Computed values

Crystal & Symmetry & Case & expt. & Functional & Remark & Result \\
\hline
C15H13N3O3 & #2 & - & - & r²SCAN+rVV10 & - & mean Bader charge on carbon atoms 0.15 e; mean Bader charge on hydrogen atoms 0.08 e; mean Bader charge on oxygen atoms -0.73 e; mean Bader charge on nitrogen atoms -0.39 e \\
Cs3KZn2Sn2 & #6 & - & - & r2SCAN meta-GGA & - & bulk modulus K 13 GPa \\
TiTa2VC4 & R3m & - & - & r2SCAN meta-GGA & - & ρ_calc 10.17 g/cm3; mean nearest-neighbour (NN) spacing 2.171 Å; unit-cell edge length a 3.093 Å; c-axis length 30.10 Å; mean V-site bond distance (CN = 6) 2.132 Å \\
CsCl-type YbPd & - & - & band gap 0 eV (CsCl-type, a metal, no gap) & r2SCAN meta-GGA & - & calculated E_gap 0.00 eV \\
VMnGa & #107 & - & - & r2SCAN meta-GGA & - & bulk modulus K 104 GPa \\
a-(HfO2)0.785(Al2O3)0.105(ZrO2)0.11 & - & - & - & r²SCAN+rVV10 & a learned potential made the glass; this method failed its lab check; its conductivities tend to be low & κ at 300 K in the Allen-Feldman model 0.844 W m-1 K-1; thermal diffusivity at 300 K 0.335 mm²/s \\
Cs2CeCl6 & #164 & free holes & - & r²SCAN with spin–orbit coupling & - & Seebeck coefficient at 900 K and a carrier concentration of 1e+18 cm⁻³ 855 μV/K; Seebeck coefficient at 900 K and a carrier concentration of 1e+19 cm⁻³ 657 μV/K; Seebeck coefficient at 900 K and a carrier concentration of 1e+20 cm⁻³ 459 μV/K; Seebeck coefficient at 900 K and a carrier concentration of 1e+21 cm⁻³ 262 μV/K \\
3R-MoSe2 & R3m & interstitial Se, in the growth that favours it most & - & r²SCAN+rVV10 with HSE06 band edges & - & ΔE_f(q = +3) with the Fermi energy at the VBM 4.64 eV; ΔE_f(q = +2) with the Fermi energy at the VBM 4.13 eV; ΔE_f(q = +1) with the Fermi energy at the VBM 3.75 eV; ΔE_f(q = 0) with the Fermi energy at the VBM 3.72 eV; ΔE_f(q = -1) with the Fermi energy at the VBM 5.52 eV; ΔE_f(q = -2) with the Fermi energy at the VBM 6.72 eV \\